First-principles data

GaCrTe3 (P21/m) by r2SCAN+rVV10 => effective mass of electrons in the layer plane 1.2 mₑ, m*_DOS (electrons) 1.9 mₑ, NC (300 K) 6.6e+19 cm^-3, CB1–CB2 separation within the CBM spin channel 0.54 eV, valence-band hole effective mass 0.46 mₑ, hole eff. mass (in-plane) 0.32 mₑ